First-principles data

With r2SCAN meta-GGA, we obtain for Pb2PtO4 in Pbam a unit-cell volume of 462.3 Å³ and a number of formula units Z of 4. With MACE-MPA-0 (machine-learned potential), we obtain for hexagonal zirconium monoxide a unit cell volume of 78.85 Å³ and a number of atoms in the cell of 6. With PET-OMat-S (machine-learned potential), we obtain for NaHg2GaS4 in Fmm2 a cell volume (Z = 4) of 813.1 Å³. With r2SCAN meta-GGA, we obtain for Sc6Mg2Co in Amm2 a unit-cell volume (Z = 2) of 412.0 Å³. Calculations on Sr2ZrHfO6 in I4/m with GGA-PBE yield a unit-cell volume (20 atoms) of 281.1 Å³. Calculations on SrRhO3 in Imma with GGA-PBEsol yield a unit-cell volume (Z = 4) of 238.5 Å³. Calculations on Ba2ZnIn3Ga4 in P-4m2 with r2SCAN meta-GGA yield a unit cell volume of 251.9 Å³ and a number of atoms in the cell of 10. With r2SCAN meta-GGA, we obtain for Ag2ZnGeS4 in Pmn21 a volume of the conventional unit cell of 343.4 Å³ and a number of formula units Z of 2. With BEEF-vdW, we obtain for Ti2PdSi2 in P4/mbm a unit cell volume of 149.4 Å³ and a number of atoms in the cell of 10. Calculations on Ca4GeN4 in P-43n with r2SCAN meta-GGA yield a conventional cell volume (Z = 8) of 1049 Å³ and a volume per atom of 14.57 Å³. With GGA-PBEsol, we obtain for Y2InGaAl3N7 in Cm a cell volume V (28 atoms) of 366.5 Å³. Calculations on Mo3N in R-3c with HISS yield a unit cell volume (hexagonal axes) of 306.3 Å³, a number of formula units Z of 6 and a volume per atom of 12.76 Å³. Calculations on Fe5Ni2 in C2/m with EAM (force field) yield a volume of the conventional unit cell (Z = 2) of 160.8 Å³. Calculations on Li3VO4 in I-42m with r²SCAN+rVV10 yield a unit-cell volume (16 atoms) of 165.8 Å³ and a volume per atom of 10.36 Å³. Calculations on AgZnGaTe3 in C2221 with HSE06 hybrid DFT yield a cell volume (Z = 4) of 724.6 Å³. Calculations on NdAlGe in I41md with vdW-DF3-opt2 yield a volume of the unit cell (Z = 4) of 263.9 Å³. With GGA-PBEsol, we obtain for Ta3WSi3 in R3m a unit cell volume (hexagonal axes) of 349.5 Å³ and a number of formula units Z of 3. With r2SCAN meta-GGA, we obtain for Ta3Rh in P4/mmm a unit cell volume of 67.56 Å³, a number of formula units Z of 1 and a volume per atom of 16.89 Å³. Calculations on Na15Pb4 in I-43d with r2SCAN meta-GGA yield a unit cell volume (76 atoms) of 2302 Å³. Calculations on Al8O7Cl8 in P-1 with r²SCAN+rVV10 yield a cell volume of 702.4 Å³ and a number of formula units Z of 2. Calculations on HfGe in Fm-3m with GGA-PBEsol yield a cell volume V (Z = 4) of 154.8 Å³. With r2SCAN meta-GGA, we obtain for CsAuO in Cmcm a unit cell volume of 368.6 Å³ and a number of atoms in the cell of 12. Calculations on W3IrPtAl3 in P3 with GGA-PBEsol yield a volume of the unit cell (Z = 3) of 360.1 Å³. With r2SCAN meta-GGA, we obtain for Sr3MgNb2O9 in P-3m1 a unit cell volume (Z = 1) of 192.6 Å³.